DFT results

compound & space group & system & functional & remark & result \\
\hline
BaTe5U3 & #63 & - & PBE & - & largest local moment 2.68 μB; spontaneous magnetization 0.36 T; absolute value of the spin polarization at EF 82 %; ferromagnetic stabilization energy relative to the lowest competing magnetic order 5 meV per magnetic atom \\
MoPo3O9 & R-3 & - & r2SCAN+rVV10 & without LO-TO splitting & maximum zone-center phonon frequency (no LO-TO splitting) 862 cm⁻¹ \\
LiH & P63/mmc & temperature: 600, bands: hse06, doping: 20 & r2SCAN's bands fitted to HSE06's (with spin-orbit coupling) & - & signed HSE06+SOC energy gap of the underlying bands (negative = overlap) 4.63 eV \\
Y2ThURu4 & I-42m & - & PBE & - & theoretical electronic band gap 0.0 eV \\